Computed values

| compound | space group | case | method | thermoelectric power at 600 K and a carrier density of 1e+18 cm⁻³ [uV/K] | thermoelectric power at 600 K and a carrier density of 1e+19 cm⁻³ [uV/K] | thermoelectric power at 600 K and a carrier density of 1e+20 cm⁻³ [uV/K] | thermoelectric power at 600 K and a carrier density of 1e+21 cm⁻³ [uV/K] |
|---|---|---|---|---|---|---|---|
| 2H-MoSeS | P6$_3$mc, hexagonal | n-type carriers | HSE06+SOC | -708 | -511 | -316 | -141 |